DFT results

PbZrO$_{3}$ in Cm, no. 8 | PBEsol | unit cell volume (Z = 4): 286.5 Å³ | volume per atom: 14.32 Å³
VWC in Pmn2$_{1}$, no. 31 | PET-OMAD-S (machine-learned potential) | unit cell volume (Z = 2): 68.78 Å³
Ca$_{3}$Si$_{5}$ in P-62m, no. 189 | LDA | unit cell volume (8 atoms): 166.5 Å³
TiAuZn$_{2}$ in F-43m, no. 216 | r2SCAN | unit cell volume: 245.4 Å³ | number of atoms in the cell: 16 | volume per atom: 15.34 Å³
MgZr$_{2}$Rh in P4mm, no. 99 | optB88-vdW | unit cell volume: 78.80 Å³ | number of atoms in the cell: 4
ScCu$_{4}$Cd in F-43m, no. 216 | r2SCAN | unit cell volume: 341.9 Å³ | number of atoms in the cell: 24
BaCaF$_{2}$Cl$_{2}$ in R-3m, no. 166 | PET-MAD-S 1.6 (machine-learned potential) | unit cell volume (hexagonal axes): 427.3 Å³ | number of atoms in the cell: 18
Er-211 (BaEr$_{2}$CuO$_{5}$) | r2SCAN+U | unit cell volume (36 atoms): 479.5 Å³
Ti$_{3}$W in Cmcm, no. 63 | PBEsol | unit cell volume (Z = 4): 256.2 Å³
CsPbI$_{3}$ in Pm-3m, no. 221 | PBEsol | unit cell volume: 242.6 Å³ | number of atoms in the cell: 5
SnO in P2$_{1}$3, no. 198 | CHGNet 0.3.0 (machine-learned potential) | unit cell volume: 151.1 Å³ | number of formula units Z: 4
Li4Tb3Sn4 in Immm | r2SCAN | unit cell volume: 490.8 Å³ | number of formula units Z: 2
Zr$_{3}$Mo in Imma, no. 74 | PET-OMAD-S (machine-learned potential) (remark: doubtful) | unit cell volume: 312.2 Å³ | number of atoms in the cell: 16 | volume per atom: 19.51 Å³
ordered Zr$_{0.5}$Ti$_{0.5}$C in R-3m, no. 166 | optB86b-vdW | unit cell volume (hexagonal axes): 138.3 Å³ | number of atoms in the cell: 12 | volume per atom: 11.53 Å³
LuInP$_{2}$O$_{8}$ in I-4m2, no. 119 | PBEsol | unit cell volume: 270.7 Å³ | number of atoms in the cell: 24
baddeleyite-type NbNO in P2$_{1}$/c, no. 14 | OFR2 | unit cell volume: 127.6 Å³ | number of atoms in the cell: 12
LiBC4N4 in P-43m | PBEsol | unit cell volume: 166.2 Å³ | number of formula units Z: 1 | volume per atom: 16.62 Å³
Hf$_{10}$PdPt in C2/m, no. 12 | vdW-DF2 | unit cell volume (Z = 2): 523.2 Å³ | volume per atom: 21.80 Å³
Nb$_{2}$SnO$_{6}$ in P-3m1, no. 164 | PBEsol | unit cell volume (Z = 1): 101.3 Å³
Ag$_{3}$Pd in Pm-3m, no. 221 | PET-OMat-S (machine-learned potential) | unit cell volume: 68.40 Å³ | number of atoms in the cell: 4
ordered AlP$_{0.5}$As$_{0.5}$ in P-4m2, no. 115 | PBEsol | unit cell volume: 173.2 Å³ | number of atoms in the cell: 8
NaFeTiO$_{4}$ in Pnma, no. 62 | PBE+U | unit cell volume: 319.8 Å³ | number of formula units Z: 4 | volume per atom: 11.42 Å³
NiPdGa in P4/nmm, no. 129 | r2SCAN | unit cell volume (6 atoms): 80.16 Å³
Ba$_{6}$S$_{5}$ in C2/m, no. 12 | r2SCAN | unit cell volume: 796.6 Å³ | number of formula units Z: 2
CdHgS$_{2}$ in R3m, no. 160 | r2SCAN+rVV10 | unit cell volume (hexagonal axes): 282.9 Å³ | number of formula units Z: 3
RhAl$_{3}$ in Pm-3n, no. 223 | HSE06 | unit cell volume (Z = 2): 115.4 Å³ | volume per atom: 14.43 Å³
Ca5Sn2 in Cccm | r2SCAN | unit cell volume (28 atoms): 911.1 Å³
Rh$_{2}$ZnGa in P4/mmm, no. 123 | PET-MAD-S 1.6 (machine-learned potential) | unit cell volume: 53.47 Å³ | number of atoms in the cell: 4
Nb$_{2}$W$_{2}$CN in P4mm, no. 99 | RPBE | unit cell volume: 78.15 Å³ | number of atoms in the cell: 6
NiIn$_{4}$ in Im-3m, no. 229 | TPSS | unit cell volume: 229.0 Å³ | number of formula units Z: 2
Sc6GaS4 in Cmcm | PBEsol | unit cell volume: 801.7 Å³ | number of formula units Z: 4
Pb2Ti3O8 in C2/m | r2SCAN | unit cell volume (Z = 2): 360.7 Å³